Simulation summary

La2 O5 Ti1 (space group Pnma)
functional: BSE on r2SCAN
oxygen K-edge XANES linear dichroic signal: 3.03 Mb
energy of the first O K-edge peak below the conduction band minimum (BSE): 1.8 eV